First-principles data

Sn3WO6 in #15 by a fit to the RPA's screening (on r²SCAN's bands) → range-separation parameter 1.24 Å⁻¹